DFT results

We ran r2SCAN+rVV10 with HSE06 band edges on 1L-LaOI/1L-HfS3 and found that its barrier height for electrons going from HfS3 to LaOI is 2.14 eV.
When ordered MnSn0.5Ge0.5 in P6/mmm, no. 191 is calculated with r2SCAN meta-GGA, the atomic volume is 17.3 Å3/atom.
We ran r2SCAN meta-GGA on La3Ni4Ge2 in C2/m and found that its closest Ni–Ge contact distance is 2.37 angstrom, its Ni–Ni nearest-neighbor distance is 2.37 angstrom and its closest La–Ni contact distance is 3.11 angstrom.
When S on O's site in Bi2(SeO3)3 in P21/c (site 4e at 0.06 0.05 0.43) is calculated with DD-RSH-CAM, the transition level (0/4+) above Ev is 2.28 eV and the transition level (0/4+) below Ec is 3.58 eV.
We ran r2SCAN+rVV10 shifted to the HSE06 gap on Ni3P2Se8 in P-3m1 and found that its long-wavelength refractive index is 3.10, its optical dielectric constant is 9.63, its index of refraction at 589 nm is 3.87, its Δn (long-wavelength limit) is 0.408, its Δn(589 nm) is 0.176 and its threshold energy for direct absorption of 1 per micrometer is 1.44 eV.
When the (001) surface of BaAg2Te2 in Pnma (ending in Te over Ag, from the bulk band edges) is calculated with r2SCAN+rVV10, the surface ionization energy is 5.11 eV.
When CdZn3S4 in R3m (at 1.5 GPa) is calculated with DFT (PBEsol), the lowest optical phonon frequency at Γ (imaginary shown as negative) is 39.38 cm⁻¹, the ε∞ (isotropic average) is 6.163, the long-wavelength refractive index n∞ averaged over polarisation directions is 2.482 and the double refraction (ne − no) is 0.046.
We ran HSE06 hybrid DFT on HgZr4S8 in R-3m and found that its calculated band gap Eg is 0.37 eV.
We ran r2SCAN meta-GGA on Ba6Ti3Te2O18 (011) in Immm, no. 71 and found that its surface ionization energy is 5.96 eV.
We ran r2SCAN+rVV10 on Ca8Bi5Sb in I-4, no. 82 and found that its plasma energy ħω_p is 1.92 eV, its √⟨v_F²⟩ is 2.49 ×10⁵ m/s, its resistivity–mean free path product (ρλ) is 38.0 ×10⁻¹⁶ Ω m², its ħω_p,min is 1.87 eV, its maximum plasma frequency is 1.94 eV and its ρλ product along the best axis is 36.9 ×10⁻¹⁶ Ω m².
When Cs4Pb4I3Cl9 in Pm, no. 6 (+1% biaxial strain in the (100) plane) is calculated with r2SCAN meta-GGA, the cell parameter a is 9.463 angstrom, the b is 4.594 angstrom, the unit-cell parameter c is 17.37 angstrom, the ρ_calc is 4.532 g/cm³, the mean nearest-neighbor separation is 3.032 angstrom and the shortest Pb–neighbor distance in the first coordination shell is 2.715 angstrom.
When a H_i center in ZnGeAsP in Cc, no. 9 is calculated with HSE06 hybrid DFT, the transition level (1-/1+) above Ev is 1.04 eV and the transition level (1-/1+) below Ec is 0.57 eV.